DFT results

Formula; Space group; Method; Result
N2NbTa; P-6m2, no. 187; DFT (PBE); "volume of the conventional unit cell 43.76 Å³; number of formula units Z 1"
Mo6W; R-3m, no. 166; HSE06 hybrid DFT; cell volume (hexagonal axes, 21 atoms) 324.7 Å³
Zr3Se2S; R32; OFR2; "cell volume (hexagonal axes) 342.3 Å³; number of atoms in the cell 18"
CLa2Rh; Immm, no. 71; r2SCAN meta-GGA; "volume of the conventional unit cell (8 atoms) 214.6 Å³; volume per atom 26.82 Å³"
CdAs2; I4122; r2SCAN-L; "unit cell volume 308.9 Å³; number of atoms in the cell 12"
BaO4Pb3; Cmmm, no. 65; MACE-MPA-0 (machine-learned potential); "volume of the conventional unit cell 308.0 Å³; number of formula units Z 2"
O16PtZn15; Cm, no. 8; r2SCANh; "unit cell volume (Z = 2) 759.7 Å³; volume per atom 11.87 Å³"
ZnSn3O4; P4mm; optB88-vdW; unit cell volume (8 atoms) 142.3 Å³
HgNiSn2Y; I-4m2, no. 119; HISS; "unit cell volume 220.8 Å³; number of atoms in the cell 10; volume per atom 22.08 Å³"
AlY3; Pm-3m, no. 221; r2SCAN meta-GGA; "unit cell volume 109.5 Å³; number of atoms in the cell 4"
β1-Cu3Al; Fm-3m; PET-MAD-S 1.6 (machine-learned potential); unit-cell volume (Z = 4) 192.7 Å³
F2OSc2Se; R-3m, no. 166; r2SCAN meta-GGA; unit-cell volume (hexagonal axes, 36 atoms) 475.6 Å³
F3InMn; P-1, no. 2; r2SCAN+U+rVV10; volume of the conventional unit cell (10 atoms) 160.6 Å³
CoPtZnZr; I-4m2, no. 119; HSE06 hybrid DFT; "unit-cell volume 125.5 Å³; number of atoms in the cell 8; volume per atom 15.68 Å³"
C19H16O3; P-1, no. 2; r2SCAN+rVV10; "volume of the conventional unit cell (76 atoms) 677.2 Å³; volume per atom 8.910 Å³"
Si4GeSn3; P2; r2SCAN meta-GGA; "unit cell volume 204.2 Å³; number of formula units Z 1"
ZrWO5; Pnma; r2SCAN+rVV10; "volume of the conventional unit cell 541.2 Å³; number of atoms in the cell 28"
TiO2(B); C2/m; PET-OMAD-S (machine-learned potential); "unit cell volume 283.1 Å³; number of atoms in the cell 24; volume per atom 11.79 Å³"
sodium tin trichloride; Cmc21, no. 36; rVV10; conventional cell volume (Z = 4) 555.6 Å³
wurtzite gallium(III) arsenide; -; DFT (PBE); "conventional cell volume 94.81 Å³; number of formula units Z 2"
KYSiSe4; P21; DFT (PBEsol); "unit cell volume (14 atoms) 382.5 Å³; volume per atom 27.32 Å³"
Na5Co3O8; P1; r2SCAN+U; "unit cell volume 167.7 Å³; number of atoms in the cell 16"
srebrodolskite (dicalcium ferrite); -; r2SCAN+U; unit-cell volume (36 atoms) 447.8 Å³
KTl; R3m; r2SCAN meta-GGA; conventional cell volume (hexagonal axes, 66 atoms) 2954 Å³